DFT results

With PET-OMat-S (machine-learned potential), we obtain for PtAs (space group P63/mmc) a cell volume (Z = 2) of 73.12 Å³ and a volume per atom of 18.28 Å³. With DFT-PBEsol, we obtain for Ti2TaZrN4 (space group I4/mmm) a cell volume (Z = 2) of 164.6 Å³ and a volume per atom of 10.29 Å³. Calculations on MgZnSSe (space group R3m) with rev-vdW-DF2 yield a unit cell volume (hexagonal axes, 12 atoms) of 276.0 Å³. With DFT-r2SCAN, we obtain for BaCrMoTe₄ (space group #2) a volume of the conventional unit cell (28 atoms) of 890.1 Å³. With DFT (LDA), we obtain for MoSTe (space group #160) a volume of the unit cell (hexagonal axes) of 179.9 Å³, a number of formula units Z of 3 and a volume per atom of 19.99 Å³. With PET-OMat-S (machine-learned potential), we obtain for α-NaS (space group P-62m) a unit cell volume of 275.2 Å³ and a number of atoms in the cell of 12. With optB88-vdW, we obtain for Hf₂NSe (space group #160) a unit cell volume (hexagonal axes, Z = 3) of 186.0 Å³. Calculations on RbMg₄As₂P (space group #123) with r2SCAN+rVV10 yield a volume of the unit cell of 199.8 Å³ and a number of formula units Z of 1.